Q: What does LDA give for Sn$_3$Pb$_3$Se$_5$Te (space group P3m1) (remark: doubtful: it includes the strain energy of another functional's geometry)?
A: The heat of formation is -0.42 eV atom⁻¹.

Task: estimate the r²SCAN result for the (110) Sr$_4$ZnIn surface (space group P4/mmm) (d$_{slab}$ = 11.2 Å).
Answer: γ$_{surf}$ 0.47 J m⁻²

Q: What does r²SCAN give for Na$_2$FeS$_2$ (space group Ibam)?
A: The CBM effective mass is 3.30 m_0.

Task: estimate the r²SCAN+U+rVV10 result for Hg$_3$VS$_2$F$_6$ (space group C2/m).
Answer: F$_{vib}$(50 K) 43 meV per atom, F$_{vib}$(100 K) 38 meV per atom, F$_{vib}$(200 K) 19 meV per atom, F$_{vib}$(298 K) -9 meV per atom, F$_{vib}$(600 K) -136 meV per atom and F$_{vib}$(1000 K) -362 meV per atom

Task: estimate the r²SCAN+SOC result for Ta$_3$Ti$_2$W$_3$ (space group Immm) (-1.6% strain applied along the [001] axis).
Answer: electronic density of states near the Fermi level (within about 0.2 eV) 1.000 states/eV per atom

Q: What does HSE06 + SOC give for Sr2Ca2Bi2O (space group I4/mmm)?
A: The σ$_a$/τ (undoped, 600 K) is 0.0028 ×10¹⁸ per Ω m s, the σ$_a$/τ (undoped, 900 K) is 0.058 ×10¹⁸ per Ω m s, the intrinsic c-axis conductivity per unit relaxation time (σ$_c$/τ) at T = 600 K is 0.00045 ×10¹⁸ per Ω m s and the intrinsic c-axis conductivity per unit relaxation time (σ$_c$/τ) at T = 900 K is 0.011 ×10¹⁸ per Ω m s.

Task: estimate the HSE06 result for SnHg3ZnS5 (space group R3m).
Answer: heat of formation -0.33 eV atom⁻¹

Task: estimate the r²SCAN result for CdTh(AsO4)2 (space group I-4m2).
Answer: atomic volume 13.8 Å³ per atom

Task: estimate the r²SCAN+rVV10 result for Ba$_5$PdSe$_4$ (space group I4/mmm).
Answer: ΔE(VB1–VB2) 1.34 eV

Q: What does AM05 give for Bi3AlO (space group Pm-3m)?
A: The electronic density of states near the Fermi level (within about 0.2 eV) is 0.639 states/eV per atom.

Q: What does r²SCAN give for TaCoAu2 (space group P4mm)?
A: The zz component of the Ta electric-field-gradient tensor in its principal axis system is 7.62 ×10²¹ V/m², the EFG asymmetry (Ta) is 0.00, the magnitude of the Ta quadrupole coupling constant is 584 MHz, the highest pure quadrupole resonance frequency of tantalum is 125 MHz, the zz component of the Co electric-field-gradient tensor in its principal axis system is 2.84 ×10²¹ V/m² and the EFG asymmetry (Co) is 0.00.

Q: What does PBEsol give for Ca$_3$InO (space group Pm$\bar{3}$m)?
A: The wavenumber of the lowest-lying optical phonon at the Brillouin zone centre (negative if imaginary) is 110.4 cm-1.